Simulation summary

r²SCAN+rVV10 gives LiOsCl6 in C2/m a formation energy of -1.0 eV/atom. DFT (r2SCAN) predicts that YbPt2 in Fd-3m has a formation energy of -1.1 eV/atom. MACE-MPA-0 (machine-learned potential) gives LiSc2NbO6 in R3 a formation energy of -3.1 eV/atom. DFT (r2SCAN) predicts that MoAu in Pmmn has a formation energy of 0.2 eV/atom. DFT (LDA) predicts that Ga4AlSb5 in I-4 (remark: doubtful: it includes the strain energy of another functional's geometry) has a formation energy of -0.1 eV/atom. DFT (r2SCAN) gives KSc3Te4 in R-3m a formation energy of -1.4 eV/atom. DFT (r2SCAN) gives Ca2AgY in P4mm a formation energy of -0.1 eV/atom. LAK predicts that AlO(OH) in Pmn21 has a formation energy of -2.5 eV/atom. Experiment gives Al2O3(H2O) (boehmite, Cmcm) a formation enthalpy of -471 kcal/mol, or -2.55 eV/atom (298 K). PET-MAD-S 1.6 (machine-learned potential) predicts that Rh4CuZnGa2 in I4mm has a formation energy of -0.5 eV/atom. DFT (r2SCAN) gives BaMgZn2In2 in P-3m1 a formation energy of -0.3 eV/atom. r²SCAN+rVV10 predicts that Cd3HgBe2Te6 in P3m1 has a formation energy of -0.4 eV/atom. DFT (r2SCAN) predicts that a disordered solid solution of (GdxHo1−x)2Ti2O7 (x = 0.25) in Fd-3m has a formation energy of -3.7 eV/atom.